{"compound": "rhombohedral PI3 (phosphorus triiodide)", "space_group": "R3, #146", "measured": "PI3 (P63): formation enthalpy -10.9 kcal/mol (298 K, relative to white phosphorus)", "method": "r2SCAN+rVV10", "ΔHf [eV per atom]": -0.06}
{"compound": "cubic Na3InF6 (sodium hexafluoroindate)", "space_group": "Fm-3m, #225", "method": "HSE06", "ΔHf [eV per atom]": -2.68}